compound  symmetry  system  method  remark  result
WGeSi  #42  As substituting for Si (site 2 of 3), on 1 of 12 sublattice sites  DFT-PBEsol  doubtful: it relaxed to a cell whose proportions differ from the given one's by over 8%  near-Fermi-level density of states (DOS, window half-width ≈ 0.4 eV) 0.220 states/eV per atom
Pt6Cu5  #1  Mn substituting for Cu (site 4 of 5), on 1 of 15 sublattice sites  DFT-r2SCAN  -  near-Fermi-level density of states (DOS, window half-width ≈ 0.4 eV) 0.661 states/eV per atom; spin polarization ratio near the Fermi energy 1.10 %; total magnetization of the cell 4.805 μ_B; highest spin magnetic moment among all atomic sites 4.115 μ_B
Hf5In  P4/mmm  -  optB88-vdW  -  near-Fermi-level density of states (DOS, window half-width ≈ 0.4 eV) 1.095 states/eV per atom
Zr2TiTe6  -  sheet  HSE03  doubtful  near-Fermi-level density of states (DOS, window half-width ≈ 0.4 eV) 0.220 states/eV per atom
HfSnTe4  #2  -  HSE06+D3(BJ)  -  near-Fermi-level density of states (DOS, window half-width ≈ 0.4 eV) 0.321 states/eV per atom
Ca2La2Ir  #123  -  r²SCAN+SOC  -  near-Fermi-level density of states (DOS, window half-width ≈ 0.4 eV) 0.894 states/eV per atom
ZrPt5Co2  #139  AFM stacking of FM (110) layers  HSE12s  -  near-Fermi-level density of states (DOS, window half-width ≈ 0.4 eV) 0.271 states/eV per atom; highest spin magnetic moment among all atomic sites 2.620 μ_B
PtSi2  #225  Zn substituting for Pt, on 1 of 16 sublattice sites  DFT-r2SCAN  -  near-Fermi-level density of states (DOS, window half-width ≈ 0.4 eV) 0.310 states/eV per atom
orthorhombic NiGe  #62  -  HISS  -  near-Fermi-level density of states (DOS, window half-width ≈ 0.4 eV) 0.196 states/eV per atom
SrScPt2In  #119  Nb substituting for Sc, on 1 of 5 sublattice sites  DFT-PBEsol  -  near-Fermi-level density of states (DOS, window half-width ≈ 0.4 eV) 0.692 states/eV per atom
GdIrIn  #157  Pd substituting for Ir (next to 6 Gd and 3 In), on 1 of 9 sublattice sites  DFT-PBEsol  -  near-Fermi-level density of states (DOS, window half-width ≈ 0.4 eV) 0.721 states/eV per atom; spin polarization ratio near the Fermi energy -4.77 %; total magnetization of the cell 63.51 μ_B; highest spin magnetic moment among all atomic sites 6.987 μ_B
NbMoSi  #62  -  r²SCAN+SOC  -  near-Fermi-level density of states (DOS, window half-width ≈ 0.4 eV) 0.644 states/eV per atom